Calculated properties

ScRhPt2 (P4/mmm)
functional: PBEsol+DMFT
Sommerfeld constant: 8.084 mJ/(mol K²)

CaMn4Al8 (I4/mmm)
functional: DFT (r2SCAN)
entropy of lattice vibrations at 50 K: 12 J/(mol K)
entropy of lattice vibrations at 100 K: 72 J/(mol K)
entropy of lattice vibrations at 200 K: 214 J/(mol K)
entropy of lattice vibrations at 298 K: 325 J/(mol K)
entropy of lattice vibrations at 600 K: 538 J/(mol K)
entropy of lattice vibrations at 1000 K: 701 J/(mol K)

Ir6TaSc (P4/mmm)
functional: DFT (r2SCAN)
energy above the convex hull: 0.0 meV atom⁻¹
cohesion energy: 7.56 eV atom⁻¹
density of states at the Fermi level: 0.71 per eV per atom
γ_band: 13.44 mJ/(mol K²)
calculated density: 19.18 g/cm3
E_form (SOC): -0.717 eV atom⁻¹

Heusler AlHfPd2 (Fm-3m)
functional: r2SCAN, harmonic, at constant volume
harmonic heat capacity CV at 298 K (r2SCAN): 95.6 J/(mol K)

AuPtBa6 (P-31c)
functional: DFT (r2SCAN)
energy above the convex hull: 7 meV atom⁻¹
cohesion energy: 3.17 eV atom⁻¹
density of states at the Fermi level: 0.68 per eV per atom
γ_band: 12.88 mJ/(mol K²)
calculated density: 4.86 g/cm3
E_form (SOC): -0.482 eV atom⁻¹

LaCoPdSb2 (P4/nmm)
functional: PBEsol+DMFT
Sommerfeld constant: 6.635 mJ/(mol K²)

PrMn2Si2 (I4/mmm)
functional: DFT (r2SCAN)
energy above the convex hull: 0.0 meV atom⁻¹
density of states at the Fermi level: 0.61 per eV per atom
γ_band: 7.20 mJ/(mol K²)
calculated density: 5.65 g/cm3
μ_net without 4f moments: 0.00 μB per formula unit
experimental value: density = 5.94 g/cm³ (ThCr2Si2 type, powder, 293 K, from lattice constants, neutron diffraction)

Sr3P14 (P21/c)
functional: DFT (r2SCAN)
constant-volume heat capacity (Cv, 50 K): 110 J/(mol K)
constant-volume heat capacity (Cv, 100 K): 201 J/(mol K)
constant-volume heat capacity (Cv, 200 K): 318 J/(mol K)
constant-volume heat capacity (Cv, 298 K): 367 J/(mol K)
constant-volume heat capacity (Cv, 600 K): 408 J/(mol K)
constant-volume heat capacity (Cv, 1000 K): 418 J/(mol K)